First-principles data

When LaBTeO5 (Pbca) is calculated with r2SCAN, the cell volume (64 atoms) is 878.1 Å³ and the volume per atom is 13.72 Å³.
We ran r2SCAN on orthorhombic KCNS and found that its cell volume (16 atoms) is 334.2 Å³.